Simulation summary

Within r²SCAN+rVV10, ordered Zr0.5Ti0.5S2 in P2/m, No. 10 is found to have a shear modulus of 27.9 GPa, a Young's modulus of 67.8 GPa, a Poisson's ratio ν of 0.22, a mass per unit volume of 3.51 g/cm3, a hydrostatic bulk modulus of 31.1 GPa and a universal anisotropy index A^U of 4.5.
MoTa in P4/nmm, No. 129 was studied in DFT-r2SCAN, where its shear modulus equals 83.9 GPa, its Young's modulus equals 225 GPa, its Poisson's ratio ν equals 0.34, its mass per unit volume equals 13.8 g/cm3, its hydrostatic bulk modulus equals 238 GPa and its universal anisotropy index A^U equals 0.57.
Within r²SCAN+U+rVV10, C3H9Cl3MnN2O2 in Pca2_1, No. 29 is found to have a shear modulus of 7.5 GPa, a Young's modulus of 20.0 GPa, a Poisson's ratio ν of 0.33, a mass per unit volume of 1.86 g/cm3, a hydrostatic bulk modulus of 19.7 GPa and a universal anisotropy index A^U of 0.69.
Within r²SCAN+rVV10, Ti2MnTe6 in P-3m1, No. 164 is found to have a shear modulus of 16.0 GPa, a Young's modulus of 40.8 GPa, a Poisson's ratio ν of 0.27, a mass per unit volume of 6.21 g/cm3, a hydrostatic bulk modulus of 26.5 GPa and a universal anisotropy index A^U of 2.4.
Within DFT-r2SCAN, HfSc2N2 in Immm, No. 71 is found to have a shear modulus of 110 GPa and a Young's modulus of 270 GPa.
Within DFT-r2SCAN, ordered Ta2.5Nb0.5Ru2 in C2/m, No. 12 is found to have a shear modulus of 90.4 GPa, a Young's modulus of 242 GPa, a Poisson's ratio ν of 0.34, a mass per unit volume of 14.5 g/cm3, a hydrostatic bulk modulus of 250 GPa and a universal anisotropy index A^U of 0.11.
Within DFT-r2SCAN, Co5Sc6 in Immm, No. 71 is found to have a shear modulus of 50 GPa and a Young's modulus of 126 GPa.
Within DFT-r2SCAN, SnRb4O4 in P-1, No. 2 is found to have a shear modulus of 12.7 GPa, a Young's modulus of 33.8 GPa, a Poisson's ratio ν of 0.33, a mass per unit volume of 4.29 g/cm3, a hydrostatic bulk modulus of 33.3 GPa and a universal anisotropy index A^U of 0.82.
Within DFT-r2SCAN, NiB4 in R-3m is found to have a shear modulus of 172 GPa and a Young's modulus of 422 GPa.
Within r²SCAN+U, mullite-type Ga2Fe2Bi2O9 is found to have a shear modulus of 53 GPa and a Young's modulus of 134 GPa.
Within DFT-r2SCAN, Fe4Ni in I4/m is found to have a shear modulus of 75 GPa and a Young's modulus of 198 GPa.
Al3AgMn2 in P4/mmm, No. 123 was studied in DFT-r2SCAN, where its shear modulus equals 63.6 GPa, its Young's modulus equals 158 GPa, its Poisson's ratio ν equals 0.24, its mass per unit volume equals 5.66 g/cm3, its hydrostatic bulk modulus equals 102 GPa and its universal anisotropy index A^U equals 0.85.